First-principles data

* orthorhombic CuLa2BaS4 [Cmcm, No. 63]: r2SCAN+rVV10 energy above the hull (EAH) 116 meV atom⁻¹, cohesive energy Ec 5.49 eV/atom, density of states at the Fermi energy 0.25 per eV per atom, band-structure Sommerfeld coefficient γ_band 4.64 mJ/(mol K²), mass density 5.04 g/cm^3